First-principles data

With r²SCAN, we obtain for Zr (zirconium) [P6₃/mmc] a C11 of 122 GPa, a C12 of 77.9 GPa, a C13 of 61.8 GPa, a C33 of 159 GPa and a C44 of 27.0 GPa.
With r²SCAN, we obtain for URuH6 [R-3m] a magnetization M of 0.2 μB per atom.
Calculations on SnLiAs [R3̄m] ((101̄0) plane strained biaxially by -3%) with r²SCAN yield an elastic strain energy of 10.61 meV atom⁻¹ and a mean biaxial stress (tension positive) of -2.638 GPa.
With r²SCAN, we obtain for MgCrB4 [I-4m2] an interband part of Im ε(ω) at a photon energy of 3 eV of 11 and an interband part of Im ε(ω) at a photon energy of 5 eV of 13.